[PET-OMAD-S+D3(BJ) (machine-learned potential)] chloromagnesite (magnesium chloride): unit cell volume (hexagonal axes) = 188.8 Å³, number of formula units Z = 3
[PBEsol] RbScHf2O6 in P4/mmm: unit cell volume (Z = 1) = 146.9 Å³
[PBEsol] TiNiSi2 in P4/nmm: unit cell volume = 104.1 Å³, number of formula units Z = 2, volume per atom = 13.01 Å³
[PBEsol] CsNaGeF6 in P312: unit cell volume (9 atoms) = 169.7 Å³
[optB88-vdW] rocksalt nickel oxide (remark: doubtful): unit cell volume (Z = 4) = 71.95 Å³, volume per atom = 8.994 Å³
[r2SCAN] zincblende gallium phosphide in F-43m: unit cell volume (8 atoms) = 164.5 Å³
[PBE] rocksalt titanium nitride: unit cell volume (Z = 4) = 76.89 Å³, volume per atom = 9.611 Å³
[HSE06] Cu2GaAlS4 in Ama2: unit cell volume = 604.6 Å³, number of atoms in the cell = 32, volume per atom = 18.89 Å³
[r2SCAN] Y3Ni8Al in R3m: unit cell volume (hexagonal axes) = 514.8 Å³, number of formula units Z = 3, volume per atom = 14.30 Å³
[BLYP] BaLa in P-6m2: unit cell volume (2 atoms) = 95.45 Å³
[r2SCAN] SrCr2F6 in P-31m: unit cell volume = 134.1 Å³, number of formula units Z = 1
[PBEsol] GaAlNP in Pmn2_1: unit cell volume (8 atoms) = 121.1 Å³, volume per atom = 15.14 Å³
[r2SCAN] CaPdZnGa2 in I-4m2: unit cell volume = 188.4 Å³, number of formula units Z = 2, volume per atom = 18.84 Å³
[r2SCAN] TaVSi in P4/nmm: unit cell volume = 87.06 Å³, number of atoms in the cell = 6
[r2SCAN] ScPtPdCd in I-4m2: unit cell volume = 137.3 Å³, number of atoms in the cell = 8
[SevenNet-0 (machine-learned potential)] DyAl2Si2 in P-3m1 (remark: not the ground state): unit cell volume = 100.7 Å³, number of atoms in the cell = 5